First-principles data

Compound & Space group & System & Theory & Remark & Formation energy [eV] \\
\hline
Sn$_{3}$Ge$_{4}$S$_{3}$Te$_{4}$ & Cm & V$_{Ge}$ (q = 0) (site 1 of 4), relative to the pure elements, supercell of 42 atoms & HSE & doubtful: it includes the strain energy of another functional's geometry & 0.30 \\